formula; symmetry; case; functional; result
karrooite (MgTi2O5); -; -; the Bethe-Salpeter equation (on r2SCAN's bands); "BSE binding energy of the lowest singlet exciton 0.710 eV; energy of the first bright exciton relative to the lowest singlet exciton 186 meV; energy of the first non-dark singlet exciton relative to the lowest singlet 186 meV; total oscillator strength of the lowest bright exciton 2.29 per nm³; lowest bright exciton oscillator strength for optimally polarised light 6.9 per nm³; exciton singlet–triplet splitting 36.2 meV"
Sr4Hf3O10; I4/mmm, no. 139; -; the Bethe-Salpeter equation (on r2SCAN's bands); "BSE binding energy of the lowest singlet exciton 0.363 eV; exciton singlet–triplet splitting 2.7 meV; lowest bright exciton oscillator strength for optimally polarised light 0.6 per nm³; total oscillator strength of the lowest bright exciton 0.39 per nm³; energy of the first non-dark singlet exciton relative to the lowest singlet 15 meV; energy of the first bright exciton relative to the lowest singlet exciton 15 meV"
KNdTi2O6; Fm-3m, no. 225; gap: G0W0; the Bethe-Salpeter equation (on r2SCAN's bands); "BSE binding energy of the lowest singlet exciton 0.280 eV; energy of the first non-dark singlet exciton relative to the lowest singlet 0.000 meV; exciton singlet–triplet splitting 9.2 meV"
Na6PdGe2S8; P-1, no. 2; -; the Bethe-Salpeter equation (on r2SCAN's bands); "BSE binding energy of the lowest singlet exciton 1.243 eV; energy of the first non-dark singlet exciton relative to the lowest singlet 823 meV; exciton singlet–triplet splitting 410.1 meV"
ZnSnO2; Pca21; gap: G0W0; the Bethe-Salpeter equation (on r2SCAN's bands); "BSE binding energy of the lowest singlet exciton 0.259 eV; energy of the first bright exciton relative to the lowest singlet exciton 0.000 meV; energy of the first non-dark singlet exciton relative to the lowest singlet 0.000 meV; total oscillator strength of the lowest bright exciton 1.15 per nm³; lowest bright exciton oscillator strength for optimally polarised light 3.5 per nm³; exciton singlet–triplet splitting 77.7 meV"